## Mg2Ag5Sn in P4/mmm, #123
DFT (r2SCAN) results
cell volume V (8 atoms): 146.8 Å³
volume per atom: 18.35 Å³